- NbTiN2 in P4/mmm, #123: SCAN cell volume 40.55 Å³, number of atoms in the cell 4
- MgCuZn2 in P4/mmm: DFT (r2SCAN) cell volume 58.54 Å³, number of formula units Z 1
- CdCa2O2Cl2 in C2/m, #12: hybrid DFT (HSE06) cell volume 282.8 Å³, number of formula units Z 2
- Ga2Ir5Hf in P4/mmm, #123: DFT (r2SCAN) cell volume (Z = 1) 116.6 Å³
- GeYGa3Te7 in P3m1, #156: r²SCAN+rVV10 cell volume (Z = 1) 342.3 Å³
- RuO7N2 in P-1, #2: r²SCAN+rVV10 cell volume (20 atoms) 260.2 Å³
- Rb2PdF2IBr in Pm: DFT (r2SCAN) cell volume 201.3 Å³, number of formula units Z 1
- AlAg2Ca3 in P4/mmm, #123: hybrid DFT (HSE06) cell volume 157.3 Å³, number of formula units Z 1
- K3ScU2S6 in C2/m: r²SCAN+rVV10 cell volume 612.7 Å³, number of formula units Z 2, volume per atom 25.53 Å³
- MgCaO2 in Pmn21: MACE-MPA-0 (machine-learned potential) cell volume (8 atoms) 112.1 Å³
- CuPd14Sc in P4/mmm, #123: DFT (r2SCAN) cell volume 238.7 Å³, number of formula units Z 1
- MnZrO3 in R-3: DFT (r2SCAN) cell volume (hexagonal axes, 30 atoms) 367.3 Å³
- IrMg2O4 in Pbam, #55: DFT (r2SCAN) cell volume 147.8 Å³, number of formula units Z 2, volume per atom 10.56 Å³
- Ir2InYO7 in Imma, #74: DFT (PBEsol) cell volume 507.6 Å³, number of atoms in the cell 44
- MgScP8 in P-1, #2: DFT (PBEsol) cell volume 190.9 Å³, number of formula units Z 1
- Nb3ZnCuRb6Te12 in P-1, #2: r²SCAN+rVV10 cell volume 1758 Å³, number of formula units Z 2, volume per atom 38.21 Å³
- CsOH·2H2O in Pca21, #29: DFT (r2SCAN) cell volume (72 atoms) 805.0 Å³
- Ni2PtCo5 in I4/mmm, #139: PET-OMat-S (machine-learned potential) cell volume 184.1 Å³, number of formula units Z 2
- Ti4N in Pm-3m, #221: HISS cell volume 70.69 Å³, number of atoms in the cell 5
- GaLaSr2S5 in Pnma, #62: DFT (r2SCAN) cell volume (Z = 4) 901.4 Å³, volume per atom 25.04 Å³
- tetragonal Ru2Sr3O7: DFT (PBEsol) cell volume 309.1 Å³, number of atoms in the cell 24, volume per atom 12.88 Å³
- ZnThN2 in Pnma: DFT (r2SCAN) cell volume (Z = 4) 219.8 Å³
- Cd5Sr in F-43m, #216: DFT (LDA) cell volume 550.5 Å³, number of formula units Z 4, volume per atom 22.94 Å³
- RuTlKO4 in P-1, #2: r²SCAN+rVV10 cell volume (14 atoms) 230.6 Å³
- Zr4N3Cl2 in P-3m1, #164: DFT (LDA) cell volume (9 atoms) 129.7 Å³, volume per atom 14.41 Å³
- TlHf2BTe2 in P-3m1: r²SCAN+rVV10 cell volume 140.6 Å³, number of formula units Z 1, volume per atom 23.44 Å³
- KBaBi in P-62m: DFT (r2SCAN) cell volume 385.6 Å³, number of formula units Z 3, volume per atom 42.85 Å³
- CuZr4Sc in P4/mmm, #123: MS0 cell volume 128.5 Å³, number of formula units Z 1
- WSSe in R3m, #160: r²SCAN+rVV10 cell volume (hexagonal axes) 173.4 Å³, number of formula units Z 3
- Y2GaAl in P4/mmm: HSE12s cell volume 92.65 Å³, number of formula units Z 1, volume per atom 23.16 Å³
- LaMgBi2 in P4/nmm: DFT (PBEsol) cell volume (8 atoms) 231.7 Å³
- La2SbSe in R-3m: DFT (PBEsol) cell volume (hexagonal axes) 364.8 Å³, number of atoms in the cell 12, volume per atom 30.40 Å³